DFT results

r2SCAN+rVV10 predicts that monoclinic Na2GaH5 [C2/c, No. 15] (remark: the crystal is unstable) has an energy required to liberate one H2 molecule of -0.75 eV per molecule.